Computed values

monoclinic PtCuAl (C2/m) / DFT-r2SCAN / colour CIELAB (L*): 78 / colour CIELAB (a*): 8 / colour CIELAB (b*): 6 / colour CIELAB (C*): 10
hexagonal Ca2Co12P7 (P-6) / DFT-r2SCAN / colour CIELAB (L*): 77 / colour CIELAB (a*): 2 / colour CIELAB (b*): 2 / colour CIELAB (C*): 3
hexagonal Mg3Ag5Sn (P63/mcm) / DFT-r2SCAN / colour CIELAB (L*): 90 / colour CIELAB (a*): 0.00 / colour CIELAB (b*): 1 / colour CIELAB (C*): 1
tetragonal Rh3PtIn4 (I4/mmm) / DFT-r2SCAN / colour CIELAB (L*): 73 / colour CIELAB (a*): 1 / colour CIELAB (b*): 7 / colour CIELAB (C*): 7
tetragonal Ba2NiO4 (I4/mmm) / r²SCAN+U / colour CIELAB (L*): 53 / colour CIELAB (a*): 5 / colour CIELAB (b*): 10 / colour CIELAB (C*): 11
tetragonal LaNiAgP2 (P4/nmm) / DFT-r2SCAN / colour CIELAB (L*): 72 / colour CIELAB (a*): -3 / colour CIELAB (b*): -1 / colour CIELAB (C*): 3
CaCu3Co4O12 (Im-3) / r²SCAN+U / colour CIELAB (L*): 66 / colour CIELAB (a*): -4 / colour CIELAB (b*): 3 / colour CIELAB (C*): 5
trigonal ScRh3Sn2 (P-3m1) / DFT-r2SCAN / colour CIELAB (L*): 72 / colour CIELAB (a*): -2 / colour CIELAB (b*): 1 / colour CIELAB (C*): 2
rhombohedral YScZn17 (R3m) / DFT-r2SCAN / colour CIELAB (L*): 81 / colour CIELAB (a*): 0.00 / colour CIELAB (b*): -6 / colour CIELAB (C*): 6
tetragonal SrLa2Sn2 (P4/mbm) / DFT-r2SCAN / colour CIELAB (L*): 76 / colour CIELAB (a*): 1 / colour CIELAB (b*): -1 / colour CIELAB (C*): 2
tetragonal Zr5Te4 (I4/m) / DFT-r2SCAN / colour CIELAB (L*): 71 / colour CIELAB (a*): 4 / colour CIELAB (b*): 6 / colour CIELAB (C*): 7
CaInSn4 (Cmmm) / DFT-r2SCAN / colour CIELAB (L*): 90 / colour CIELAB (a*): -1 / colour CIELAB (b*): 1 / colour CIELAB (C*): 1
tetragonal AuInGa (P4/nmm) / DFT-r2SCAN / colour CIELAB (L*): 87 / colour CIELAB (a*): -3 / colour CIELAB (b*): -7 / colour CIELAB (C*): 8
CrIrO4 (Cmmm) / r²SCAN+U / colour CIELAB (L*): 51 / colour CIELAB (a*): 12 / colour CIELAB (b*): 0.00 / colour CIELAB (C*): 12
Hf5Co2Au (I4/mcm) / DFT-r2SCAN / colour CIELAB (L*): 79 / colour CIELAB (a*): 2 / colour CIELAB (b*): 5 / colour CIELAB (C*): 5
tetragonal TiRhPtAl (I-4m2) / DFT-r2SCAN / colour CIELAB (L*): 78 / colour CIELAB (a*): 0.00 / colour CIELAB (b*): 2 / colour CIELAB (C*): 2
orthorhombic La3Ni2Cu2Ge2Si2 (Immm) / DFT-r2SCAN / colour CIELAB (L*): 72 / colour CIELAB (a*): 1 / colour CIELAB (b*): 1 / colour CIELAB (C*): 1
orthorhombic Mg6PtCu2 (Immm) / DFT-r2SCAN / colour CIELAB (L*): 91 / colour CIELAB (a*): -1 / colour CIELAB (b*): 4 / colour CIELAB (C*): 4
tetragonal La2Cu4Al3Sn (P-4m2) / DFT-r2SCAN / colour CIELAB (L*): 77 / colour CIELAB (a*): -2 / colour CIELAB (b*): 2 / colour CIELAB (C*): 3
Rh2Ga9 (Pc) / DFT-r2SCAN / colour CIELAB (L*): 83 / colour CIELAB (a*): 0.00 / colour CIELAB (b*): -1 / colour CIELAB (C*): 1
cubic ScPdAuSn (F-43m) / DFT-r2SCAN / colour CIELAB (L*): 78 / colour CIELAB (a*): 2 / colour CIELAB (b*): 21 / colour CIELAB (C*): 21
ZrIrPdGa (I-4m2) / DFT-r2SCAN / colour CIELAB (L*): 79 / colour CIELAB (a*): -1 / colour CIELAB (b*): 2 / colour CIELAB (C*): 2
orthorhombic NbRh4Ga3 (Pmma) / DFT-r2SCAN / colour CIELAB (L*): 74 / colour CIELAB (a*): 1 / colour CIELAB (b*): 0.00 / colour CIELAB (C*): 1
tetragonal Ni3Ge (I4/mmm) / DFT-r2SCAN / colour CIELAB (L*): 82 / colour CIELAB (a*): 0.00 / colour CIELAB (b*): 9 / colour CIELAB (C*): 9